Computed values

HSE06+D3(BJ) run on Ba2IrNi (R3m) finished: magnetic moment = 0.2 μB per atom
r2SCAN meta-GGA run on FeCrP (P-62m) finished: magnetic moment = 0.0 μB per atom
r2SCAN meta-GGA run on CoCr₈ (I4/mmm), +1.2% uniaxial strain along [100] finished: magnetic moment = 0.4 μB per atom
r2SCAN meta-GGA run on PtRh₂Fe₅ (I4/mmm) finished: magnetic moment = 2.3 μB per atom
r2SCAN meta-GGA run on Al₄Ba₇Ge₉ (Fmm2) finished: magnetic moment = 0.0 μB per atom
r²SCAN+U run on CrO (Pmmn) finished: magnetic moment = 0.0 μB per atom
r2SCAN meta-GGA run on FeMn₃Nb₄ (Im-3m) (remark: the magnetic order is undecided) finished: magnetic moment = 0.1 μB per atom
LDA (VWN) run on TiCo2Pt (P4/mmm) finished: magnetic moment = 0.4 μB per atom
r2SCAN meta-GGA run on Sr7HfN6 (Pbcn) finished: magnetic moment = 0.0 μB per atom
BLYP run on Mn₄Be₃Si₃O₁₂S (P-43n) (remark: in its own antiferromagnetic order) finished: magnetic moment = 0.0 μB per atom
r2SCAN meta-GGA run on FeNiTe₃ (P-6c2) finished: magnetic moment = 0.0 μB per atom
MS-PBEl run on Mn2FePtPd2 (P4mm), +3% uniaxial strain along [110] (remark: not the ground state) finished: magnetic moment = 2.1 μB per atom
r²SCAN+U+rVV10 run on SnNiBr₆ (P-31c) finished: magnetic moment = 0.0 μB per atom
r2SCAN meta-GGA run on Fe2TaGe (Fm-3m) finished: magnetic moment = 0.3 μB per atom
r2SCAN meta-GGA run on AuHf (P4/nmm) finished: magnetic moment = 0.0 μB per atom
r2SCAN meta-GGA run on ordered Ca₂Sn₀.₅Ge₀.₅ (P2₁/m) finished: magnetic moment = 0.0 μB per atom
r2SCAN meta-GGA run on Fe₃CrW₂ (R-3m) finished: magnetic moment = 0.0 μB per atom
HISS run on CoIr3 (I4/mmm) finished: magnetic moment = 0.7 μB per atom
r2SCAN meta-GGA run on Re₄YSi₂ (P4₂/mnm) finished: magnetic moment = 0.0 μB per atom
r²SCAN+rVV10 run on Rb2LiPuBr6 (P21/c) finished: magnetic moment = 0.5 μB per atom
DFT (PBE) run on WCl₄ (C2/m) finished: magnetic moment = 0.0 μB per atom
DFT-LDA run on MnIr (P4/mmm), +1.5% biaxial strain in the (001) plane finished: magnetic moment = 0.0 μB per atom
r²SCAN+U run on PuCs₄Cl₆ (Cmce) finished: magnetic moment = 0.5 μB per atom
r2SCAN meta-GGA run on U₃CuO₁₀ (P-1) finished: magnetic moment = 0.0 μB per atom